Computed values

Crystal & Method & Volume of the conventional unit cell [Å³] & Number of atoms in the cell \\
\hline
L12 titanium trialuminide & DFT (LDA) & 59.96 & 4 \\